Computed values

Q: What does r²SCAN+rVV10 give for SrPdBi2 [Cmcm]?
A: The Fermi-level DOS including spin-orbit effects is 0.37 per eV per atom.